Calculated properties

According to rev-vdW-DF2, Mo2 Se7 Te1 Ti2 (space group Pm, #6) has a volume of the unit cell of 256.2 Å³, a number of formula units Z of 1 and a volume per atom of 21.35 Å³.
According to HSE06+D3, Br5 C7 N1 (space group Pc, #7) has a volume of the unit cell of 588.3 Å³ and a number of formula units Z of 2.
According to PBEsol, CuPt-ordered InGaAs₂ (space group R3m, #160) has a cell volume V (hexagonal axes, 12 atoms) of 306.3 Å³.
At the LDA level, Al1 Ga5 Sb6 (space group P3m1, #156) shows a unit cell volume of 335.5 Å³ and a number of atoms in the cell of 12.
According to r²SCAN, Au3 Ti1 (space group Pmmn, #59) has a unit cell volume of 135.4 Å³ and a number of formula units Z of 2.
According to r²SCAN+rVV10, Br5 Li4 Rb1 (space group P2₁, #4) has a unit cell volume of 555.6 Å³ and a number of formula units Z of 2.
According to PBE, Mo4 W3 (space group Fmmm, #69) has a unit cell volume (28 atoms) of 447.2 Å³.
According to HSE06, CsLiCdSe2 (space group I-4m2) has a cell volume of 290.0 Å³, a number of formula units Z of 2 and a volume per atom of 29.00 Å³.
According to PBE, F3 Na8 O1 (space group R-3m, #166) has a unit cell volume (hexagonal axes, Z = 3) of 751.3 Å³.
At the r²SCAN level, K1 Li2 O12 Si4 V1 (space group C2, #5) shows a volume of the unit cell of 462.4 Å³ and a number of atoms in the cell of 40.
At the r²SCAN level, B1 AlAs shows a cell volume V of 146.2 Å³ and a number of formula units Z of 4.
According to r²SCAN, C1 La1 N3 Th3 (space group Pm-3m, #221) has a volume of the conventional unit cell of 145.0 Å³ and a number of atoms in the cell of 8.
At the r²SCAN level, C1 N2 Ti3 (space group Cm, #8) shows a unit cell volume (12 atoms) of 120.6 Å³.
At the vdW-DF level, As4 Mg5 Sr1 (space group P-3m1, #164) shows a unit-cell volume (10 atoms) of 245.4 Å³.
At the PBEsol level, Cu1 Hf2 V3 (space group R-3m, #166) shows a cell volume (hexagonal axes, 18 atoms) of 279.1 Å³.
At the rVV10 level, Pt2 S5 Se1 Zr1 (space group Cm, #8) shows a cell volume V (18 atoms) of 393.8 Å³ and a volume per atom of 21.88 Å³.
According to r²SCAN, Ca2 O9 Rb2 Si3 (space group Pc, #7) has a unit cell volume (Z = 2) of 517.4 Å³ and a volume per atom of 16.17 Å³.
According to HSE06, Pt2 Ti3 V3 (space group R32, #155) has a unit cell volume (hexagonal axes) of 348.7 Å³ and a number of atoms in the cell of 24.
According to PBE, KCu2NbSe4 (space group Ama2) has a cell volume (Z = 4) of 868.2 Å³.
According to PBE+D3(BJ), Hf2 I3 P3 (space group Pm, #6) has a cell volume of 199.1 Å³ and a number of formula units Z of 1.
According to r²SCAN+U+rVV10, CoMoCl6 (space group P1) has a cell volume of 189.1 Å³ and a number of formula units Z of 1.
According to PBEsol, C1 Mo1 Si2 Ti1 Y2 (space group P1, #1) has a unit cell volume of 365.7 Å³ and a number of formula units Z of 3.
At the PBE level, Sb1 Se5 Ta1 (space group I4mm, #107) shows a unit cell volume (Z = 2) of 659.1 Å³ and a volume per atom of 47.08 Å³.
According to r²SCAN+SOC, PtAgBi2 (space group P-3m1) has a cell volume (Z = 1) of 98.34 Å³ and a volume per atom of 24.59 Å³.